Calculated properties

Calculations on the titanium carbide Ti$_8$C$_5$ (space group R$\bar{3}$m, No. 166) with r2SCAN yield a theoretical band gap of 0.0 eV.
With r²SCAN+rVV10, we obtain for C$_{16}$H$_{20}$Br$_6$N$_6$O$_2$Re (space group P$\bar{1}$, No. 2) an electron mass (at 15° from [101]) of 3.1 m_e, an electron mass (at 12° from [1−1−1]) of 5.7 m_e and an electron mass (at 11° from [11−1]) of 11 m_e.
Calculations on $\mathrm{Al_{Si}}$ in thortveitite-type scandium pyrosilicate with r²SCAN with HSE06 band edges yield a transition level above valence band (+1/0) of 0.23 eV, a transition level below conduction band (+1/0) of 6.16 eV, a transition level above valence band (0/-1) of 1.28 eV and a transition level below conduction band (0/-1) of 5.11 eV.
Calculations on intermetallic Hf$_3$Fe$_8$Zn (space group R3m, No. 160) with r2SCAN yield a states at Fermi level with spin-orbit coupling of 0.74 per eV per atom and a cohesive energy with spin-orbit coupling of 4.86 eV/atom.
Calculations on the barium zinc tin sulfide BaZnSn$_2$S$_6$ (space group C2/c, No. 15) with r²SCAN+rVV10 yield an electron mass (at 6° from a) of 0.30 m_e, an electron mass (at 6° from the normal to the ab plane) of 0.43 m_e and an electron mass (along b) of 0.63 m_e.
With r2SCAN, we obtain for intermetallic Ta$_6$NiGa$_2$ (space group P$\bar{6}$2m, No. 189) a shear modulus of 103 GPa, a Young's modulus of 266 GPa, a Poisson ratio of 0.29, a density of 14.3 g/cm³, a hydrostatic bulk modulus of 208 GPa and a universal anisotropy index of 0.10.
With r2SCAN, we obtain for Ni3PtGa3Al (space group R3) an interband ε2 (0.5 eV) of 27, an interband ε2 (0.75 eV) of 54, an interband ε2 (1 eV) of 35, an interband ε2 (1.25 eV) of 31, an interband ε2 (1.5 eV) of 27 and an interband ε2 (2 eV) of 21.
Calculations on UNi2B2C (space group I4/mmm) with r2SCAN yield a unscreened plasma energy of free electrons of 2.62 eV, a lowest plasmon of 18.52 eV, a plasmonic quality −ε1/ε2 at 633 nm of 0.09, a sunlight absorbed by an opaque piece of 42 %, a daylight through a 10 nm film of 25 % and a mean interband ε2 from 800 to 2500 nm of 43.